Calculated properties

HSE predicts that ordered Mg2Ge0.5Si0.5O4 [P3m1, No. 156] has a calculated direct band gap of 5.910 eV.